DFT results

C16H8Cl2Cu2N4O2 (No. 2) by r²SCAN + SOC (remark: The undoped crystal's own electrons and holes change the coefficient by 10 μV/K or more up to 10¹⁹ per cm³ at 300 K, up to 10²⁰ at 600 K and up to 10²¹ at 900 K, and the second set's often at heavier doping and lower temperature too. Those values hang on the gap, and on giving electrons and holes the same relaxation time. r2SCAN usually makes a gap too narrow. HSE06 gives these bands a gap of 0.80 eV; The holes are so heavy that they may hop rather than move in bands, which the calculation assumes) => undoped electrical conductivity over relaxation time at 300 K 0.025 ×10¹⁸ per Ω m s, undoped electrical conductivity over relaxation time at 600 K 0.43 ×10¹⁸ per Ω m s, undoped electrical conductivity over relaxation time at 900 K 1.2 ×10¹⁸ per Ω m s
InMgHo (No. 189) by HSE06 => intrinsic σ/τ along the a axis at 300 K 52 ×10¹⁸ per Ω m s, intrinsic σ/τ along the a axis at 600 K 53 ×10¹⁸ per Ω m s, intrinsic σ/τ along the a axis at 900 K 54 ×10¹⁸ per Ω m s, ratio of c-axis electrical conductivity to relaxation time at 300 K without doping 130 ×10¹⁸ per Ω m s, ratio of c-axis electrical conductivity to relaxation time at 600 K without doping 130 ×10¹⁸ per Ω m s, ratio of c-axis electrical conductivity to relaxation time at 900 K without doping 130 ×10¹⁸ per Ω m s
InScSe2 (No. 166) by r²SCAN + SOC (remark: The undoped crystal's own electrons and holes change the coefficient by 10 μV/K or more up to 10¹⁹ per cm³ at 600 K and up to 10¹⁹ at 900 K, and the second set's often at heavier doping and lower temperature too. Those values hang on the gap, and on giving electrons and holes the same relaxation time. r2SCAN usually makes a gap too narrow. HSE06 gives these bands a gap of 0.44 eV) => undoped electrical conductivity over relaxation time at 300 K 0.029 ×10¹⁸ per Ω m s, undoped electrical conductivity over relaxation time at 600 K 0.79 ×10¹⁸ per Ω m s, undoped electrical conductivity over relaxation time at 900 K 2.8 ×10¹⁸ per Ω m s
ZrSe2S (No. 11) by HSE06 + SOC => electrical conductivity per relaxation time σ/τ of the undoped material in its most conductive direction at 600 K 0.00030 ×10¹⁸ per Ω m s, electrical conductivity per relaxation time σ/τ of the undoped material in its most conductive direction at 900 K 0.031 ×10¹⁸ per Ω m s, σ/τ (no doping, second principal direction, T = 600 K) 5.3e-05 ×10¹⁸ per Ω m s, σ/τ (no doping, second principal direction, T = 900 K) 0.0058 ×10¹⁸ per Ω m s, smallest principal value of intrinsic σ/τ at 600 K 9.5e-06 ×10¹⁸ per Ω m s, smallest principal value of intrinsic σ/τ at 900 K 0.00069 ×10¹⁸ per Ω m s
Pb3Ca (No. 221) by HSE06 + SOC => undoped electrical conductivity over relaxation time at 300 K 280 ×10¹⁸ per Ω m s, undoped electrical conductivity over relaxation time at 600 K 290 ×10¹⁸ per Ω m s, undoped electrical conductivity over relaxation time at 900 K 320 ×10¹⁸ per Ω m s
FeMnTaGe (No. 216) by r²SCAN + SOC (remark: The undoped crystal's own electrons and holes change the coefficient by 10 μV/K or more up to 10¹⁸ per cm³ at 600 K and up to 10¹⁹ at 900 K, and the second set's often at heavier doping and lower temperature too. Those values hang on the gap, and on giving electrons and holes the same relaxation time. HSE06 gives these bands a gap of 1.21 eV) => undoped electrical conductivity over relaxation time at 300 K 7.1e-05 ×10¹⁸ per Ω m s, undoped electrical conductivity over relaxation time at 600 K 0.043 ×10¹⁸ per Ω m s, undoped electrical conductivity over relaxation time at 900 K 0.56 ×10¹⁸ per Ω m s
PdAg2O2 (No. 71) by HSE06 + SOC => undoped electrical conductivity over relaxation time at 600 K 0.00017 ×10¹⁸ per Ω m s, undoped electrical conductivity over relaxation time at 900 K 0.011 ×10¹⁸ per Ω m s
TeSe4 (No. 9) by HSE06 + SOC => electrical conductivity per relaxation time σ/τ of the undoped material in its most conductive direction at 600 K 0.00061 ×10¹⁸ per Ω m s, electrical conductivity per relaxation time σ/τ of the undoped material in its most conductive direction at 900 K 0.033 ×10¹⁸ per Ω m s, σ/τ (no doping, second principal direction, T = 600 K) 0.00019 ×10¹⁸ per Ω m s, σ/τ (no doping, second principal direction, T = 900 K) 0.011 ×10¹⁸ per Ω m s, smallest principal value of intrinsic σ/τ at 600 K 8.2e-05 ×10¹⁸ per Ω m s, smallest principal value of intrinsic σ/τ at 900 K 0.0047 ×10¹⁸ per Ω m s
Sn5Rh6B2 (No. 189) by r²SCAN + SOC (remark: The undoped crystal's own electrons and holes change the coefficient by 10 μV/K or more up to 10²¹ per cm³ at 300 K, up to 10²¹ at 600 K and up to 10²¹ at 900 K, and the second set's often at heavier doping and lower temperature too. Those values hang on the overlap, and on giving electrons and holes the same relaxation time. r2SCAN can close a real gap. HSE06 gives these bands no gap) => intrinsic σ/τ along the a axis at 300 K 210 ×10¹⁸ per Ω m s, intrinsic σ/τ along the a axis at 600 K 220 ×10¹⁸ per Ω m s, intrinsic σ/τ along the a axis at 900 K 220 ×10¹⁸ per Ω m s, ratio of c-axis electrical conductivity to relaxation time at 300 K without doping 260 ×10¹⁸ per Ω m s, ratio of c-axis electrical conductivity to relaxation time at 600 K without doping 270 ×10¹⁸ per Ω m s, ratio of c-axis electrical conductivity to relaxation time at 900 K without doping 280 ×10¹⁸ per Ω m s
marcasite iron ditelluride by r²SCAN + SOC (remark: The undoped crystal's own electrons and holes change the coefficient by 10 μV/K or more up to 10¹⁹ per cm³ at 600 K and up to 10²⁰ at 900 K, and the second set's often at heavier doping and lower temperature too. Those values hang on the gap, and on giving electrons and holes the same relaxation time. r2SCAN usually makes a gap too narrow) => ratio of c-axis electrical conductivity to relaxation time at 300 K without doping 0.0013 ×10¹⁸ per Ω m s, ratio of c-axis electrical conductivity to relaxation time at 600 K without doping 0.19 ×10¹⁸ per Ω m s, ratio of c-axis electrical conductivity to relaxation time at 900 K without doping 1.2 ×10¹⁸ per Ω m s
Sn2Ag3Ge3P6 (No. 217) by r²SCAN + SOC (remark: The undoped crystal's own electrons and holes change the coefficient by 10 μV/K or more up to 10¹⁸ per cm³ at 300 K, up to 10²⁰ at 600 K and up to 10²⁰ at 900 K, and the second set's often at heavier doping and lower temperature too. Those values, of which some even have their sign reversed, hang on the gap, and on giving electrons and holes the same relaxation time. r2SCAN usually makes a gap too narrow. HSE06 gives these bands a gap of 0.49 eV) => undoped electrical conductivity over relaxation time at 300 K 0.021 ×10¹⁸ per Ω m s, undoped electrical conductivity over relaxation time at 600 K 0.90 ×10¹⁸ per Ω m s, undoped electrical conductivity over relaxation time at 900 K 3.5 ×10¹⁸ per Ω m s
Ge4As2Te7 (No. 166) by r²SCAN + SOC (remark: The undoped crystal's own electrons and holes change the coefficient by 10 μV/K or more up to 10¹⁸ per cm³ at 300 K, up to 10¹⁹ at 600 K and up to 10²⁰ at 900 K, and the second set's often at heavier doping and lower temperature too. Those values hang on the gap, and on giving electrons and holes the same relaxation time. r2SCAN can close a real gap) => undoped electrical conductivity over relaxation time at 300 K 0.77 ×10¹⁸ per Ω m s
Bi3AsS3 (No. 11) by HSE06 + SOC => electrical conductivity per relaxation time σ/τ of the undoped material in its most conductive direction at 300 K 1.3 ×10¹⁸ per Ω m s, electrical conductivity per relaxation time σ/τ of the undoped material in its most conductive direction at 600 K 5.3 ×10¹⁸ per Ω m s, electrical conductivity per relaxation time σ/τ of the undoped material in its most conductive direction at 900 K 11 ×10¹⁸ per Ω m s, σ/τ (no doping, second principal direction, T = 300 K) 0.76 ×10¹⁸ per Ω m s, σ/τ (no doping, second principal direction, T = 600 K) 3.1 ×10¹⁸ per Ω m s, σ/τ (no doping, second principal direction, T = 900 K) 6.5 ×10¹⁸ per Ω m s
CdY2Ge2 (No. 127) by HSE06 + SOC => intrinsic σ/τ along the a axis at 300 K 160 ×10¹⁸ per Ω m s, intrinsic σ/τ along the a axis at 600 K 160 ×10¹⁸ per Ω m s, intrinsic σ/τ along the a axis at 900 K 160 ×10¹⁸ per Ω m s, ratio of c-axis electrical conductivity to relaxation time at 300 K without doping 240 ×10¹⁸ per Ω m s, ratio of c-axis electrical conductivity to relaxation time at 600 K without doping 230 ×10¹⁸ per Ω m s, ratio of c-axis electrical conductivity to relaxation time at 900 K without doping 230 ×10¹⁸ per Ω m s
silver metaborate (No. 9) by r²SCAN + SOC => electrical conductivity per relaxation time σ/τ of the undoped material in its most conductive direction at 900 K 0.00025 ×10¹⁸ per Ω m s, σ/τ (no doping, second principal direction, T = 900 K) 0.00023 ×10¹⁸ per Ω m s, smallest principal value of intrinsic σ/τ at 900 K 0.00013 ×10¹⁸ per Ω m s
VAgF6 (No. 12) by r²SCAN + SOC (remark: The undoped crystal's own electrons and holes change the coefficient by 10 μV/K or more up to 10¹⁹ per cm³ at 900 K, and the second set's often at heavier doping and lower temperature too. Those values hang on the gap, and on giving electrons and holes the same relaxation time. r2SCAN usually makes a gap too narrow. HSE06 gives these bands a gap of 2.10 eV) => undoped electrical conductivity over relaxation time at 600 K 0.00069 ×10¹⁸ per Ω m s, undoped electrical conductivity over relaxation time at 900 K 0.030 ×10¹⁸ per Ω m s
ZnAg2GeTe4 (No. 82) by r²SCAN + SOC (remark: The undoped crystal's own electrons and holes change the coefficient by 10 μV/K or more up to 10¹⁹ per cm³ at 600 K and up to 10¹⁹ at 900 K, and the second set's often at heavier doping and lower temperature too. Those values, of which some even have their sign reversed, hang on the gap, and on giving electrons and holes the same relaxation time. r2SCAN usually makes a gap too narrow. HSE06 gives these bands a gap of 0.72 eV) => undoped electrical conductivity over relaxation time at 300 K 0.0033 ×10¹⁸ per Ω m s, undoped electrical conductivity over relaxation time at 600 K 0.17 ×10¹⁸ per Ω m s, undoped electrical conductivity over relaxation time at 900 K 0.88 ×10¹⁸ per Ω m s
MgSnTe2 (R-3m) by HSE06 + SOC => undoped electrical conductivity over relaxation time at 300 K 1.9 ×10¹⁸ per Ω m s, undoped electrical conductivity over relaxation time at 600 K 4.3 ×10¹⁸ per Ω m s, undoped electrical conductivity over relaxation time at 900 K 7.7 ×10¹⁸ per Ω m s
Y6Ge3S14 (No. 143) by r²SCAN + SOC (remark: The undoped crystal's own electrons and holes change the coefficient by 10 μV/K or more up to 10¹⁸ per cm³ at 900 K, and the second set's often at heavier doping and lower temperature too. Those values hang on the gap, and on giving electrons and holes the same relaxation time. r2SCAN usually makes a gap too narrow. HSE06 gives these bands a gap of 1.98 eV; The holes are so heavy that they may hop rather than move in bands, which the calculation assumes) => intrinsic σ/τ along the a axis at 900 K 0.00055 ×10¹⁸ per Ω m s, ratio of c-axis electrical conductivity to relaxation time at 900 K without doping 0.0020 ×10¹⁸ per Ω m s